Task: estimate the SevenNet-0 (machine-learned potential) result for orthorhombic CoFeF4 (Cmmm, No. 65).
Answer: volume of the conventional unit cell 150.5 Å³, number of atoms in the cell 12 and volume per atom 12.54 Å³

Task: estimate the r²SCAN+U result for VO(AsO4) (P4/n).
Answer: volume of the conventional unit cell (14 atoms) 167.4 Å³

Q: What does r²SCAN+rVV10 give for triclinic Mg11ZnN2O20H14F8 (P1, No. 1)?
A: The volume of the conventional unit cell is 530.9 Å³, the number of formula units Z is 1 and the volume per atom is 9.480 Å³.

Q: What does r²SCAN give for tetragonal SnGa2Fe (P4_2/mnm, No. 136)?
A: The volume of the conventional unit cell (16 atoms) is 282.6 Å³.

Q: What does GGA-PBEsol give for orthorhombic Co2Ti2Y (Fmmm, No. 69)?
A: The volume of the conventional unit cell (20 atoms) is 326.3 Å³ and the volume per atom is 16.31 Å³.

Q: What does DFT-LDA give for hexagonal Mn3Sn (P63/mmc)?
A: The volume of the conventional unit cell is 102.7 Å³, the number of formula units Z is 2 and the volume per atom is 12.83 Å³.

Task: estimate the GGA-PBEsol result for hexagonal AlZr4N2 (P6_3/mmc, No. 194).
Answer: volume of the conventional unit cell 224.8 Å³ and number of atoms in the cell 14

Q: What does SevenNet-0 (machine-learned potential) give for rhombohedral LiAg4F5 (R-3m, No. 166) (remark: doubtful: it relaxed to a cell whose proportions differ from the given one's by over 8%)?
A: The volume of the conventional unit cell (hexagonal axes, Z = 3) is 415.9 Å³.